Computed values

According to SCAN, K2CaPbBr6 (space group Fm-3m) has a unit-cell volume of 1546 Å³, a number of atoms in the cell of 40 and a volume per atom of 38.65 Å³. According to DFT (PBEsol), HfTi3O8 (space group Cm) has a unit-cell volume of 299.2 Å³ and a number of atoms in the cell of 24. At the MACE-MPA-0 (machine-learned potential) level, Mg3Nb2O8 (space group C2/m) shows a unit-cell volume of 322.0 Å³ and a number of atoms in the cell of 26. According to DFT (PBE), Fe3CoPt2 (space group P-3m1) has a unit-cell volume of 80.76 Å³ and a number of atoms in the cell of 6.